HfVSe<sub>4</sub> in P-3m1, 1 + 1 superlattice by PBEsol+DMFT → Sommerfeld coefficient γ 27.348 mJ/(mol K²)
La11Ni4Ag9 in Cmmm by r2SCAN → energy above the convex hull 10 meV per atom, E<sub>coh</sub> 3.93 eV per atom, DOS at E<sub>F</sub> 0.85 per eV per atom, γ<sub>bare</sub> 48.2 mJ/(mol K²), mass density 7.57 g/cm³